1. β-germanium nitride, free carriers (electrons): r²SCAN+SOC thermoelectric power at 900 K and a carrier density of 1e+18 cm⁻³ -465 uV/K, thermoelectric power at 900 K and a carrier density of 1e+19 cm⁻³ -271 uV/K, thermoelectric power at 900 K and a carrier density of 1e+20 cm⁻³ -107 uV/K
2. Li₂VO₈P₂ (#14): r²SCAN+U elastic constant C11 131 GPa, elastic constant C12 -4.9 GPa, elastic constant C13 -6.6 GPa, elastic constant C22 41.8 GPa, elastic constant C23 16.3 GPa, elastic constant C33 150 GPa
3. Ba8Bi15PO48 (P312), gap: HSE06, wavelength: 589, thickness: 500: r²SCAN with spin-orbit coupling, by independent particles and with the shift to HSE06's gap, at long wavelengths index of refraction n(λ → ∞) at the independent-particle level with spin-orbit effects 2.00, static birefringence Δn (IPA, with SOC) 0.079
4. antimonselite (antimony selenide), Sb vacancy defect (Vac_{Sb}), direct coordinates 0.03 0.25 0.17, Wyckoff symbol 4c: r²SCAN+rVV10 with HSE06 band edges (remark: further charges may be stable) transition level (3-/+) above E_v 0.54 eV, transition level (3-/+) below E_c 0.87 eV
5. CPN₃ (#143): r²SCAN+rVV10 (remark: the magnetic order is undecided) total magnetic moment per atom 0.03 μB per atom
6. AgAsSe2 (R-3m), electrons: HSE06+SOC peak τ-scaled power factor σS²/τ at 300 K under the constraint abs(S) ≥ 100 μV K⁻¹ 24 ×10¹⁰ W/(m K² s)
7. ZrHf₂Mg₂ (#139): PET-OMAD-S (machine-learned potential) lowest zone-center optical phonon frequency (negative if imaginary) 68.68 cm^-1
8. cubic ZnS(110) deposited on PoO₂(110): r²SCAN+rVV10 with HSE06 band edges VBO (ZnS relative to PoO₂) 0.791 eV
9. ordered CsLiPSe₃ (#12): r²SCAN+SOC energy separation of the spin-split valence bands 0.00 meV, valence-band spin-splitting constant 0.00 eV Å, CB spin splitting 0.00 meV, spin-splitting coefficient α_CB 0.00 eV Å
10. Zn₂Ba₂As₂O (#194), neutral As vacancy defect (Vac_{As}), As-rich: r²SCAN unrelaxed E_form 3.68 eV
11. In₂PbK₂O₆ (#12): r²SCAN shifted to the HSE06 gap refractive index at 589 nm normal to the ab plane 1.86, n (E ∥ a, λ = 589 nm) 1.98, refractive index along the b axis at 589 nm 1.99
12. crystalline Os₃Zr gate on ZrO₂, with 4.5 O/nm² at the interface: r²SCAN (remark: a learned potential made the glass; this method failed its lab check) effective work function of the metal on the dielectric 4.209 eV
13. Rh₂AuS₄ (#227): r²SCAN bulk modulus 121 GPa
14. SrCuBi2 (P4/nmm): r²SCAN+rVV10 mean Bader charge on strontium atoms 1.36 e, mean Bader charge on copper atoms -0.15 e, mean Bader charge on bismuth atoms -0.60 e
15. 4H-silicon carbide, complex formed by a N atom occupying a C lattice site and an interstitial O atom (N_{C}–Oᵢ): HSE metastable donor level (0/+) above E_v 2.71 eV, metastable donor level (0/+) below E_c 0.43 eV, metastable acceptor level (-/0) above E_v 1.08 eV, metastable acceptor level (-/0) below E_c 2.06 eV
16. Pd₃Ca₂O₈ (#166), at a temperature of 300 K: r²SCAN median phonon MFP for thermal transport 89 nm, median speed of heat-carrying phonons 3.3 km/s, median relaxation time τ of the heat carriers 24 ps